DFT results

Formula  Symmetry  Case  Theory  Remark  Net spin moment of the cell [μB]  Largest spin moment on one atom [μB]
ZrHf₃S₆Se₂  P3m1  Vac_S⁰ (site 5 of 6), 36-atom simulation cell  r2SCAN+D3(BJ)  doubtful  0.144  0.013
B₂AsP  P-4m2  Vac_As⁰, 32-atom simulation cell  LDA  doubtful  0.366  0.029
baddeleyite-type hafnium(IV) oxide  -  As_O (3-fold site), 1-in-16 replacement  SCAN+rVV10  -  1  0.346
Cu₃CsS₂  P-3m1  Cl_S, 1-in-12 replacement  WC  -  1  0.167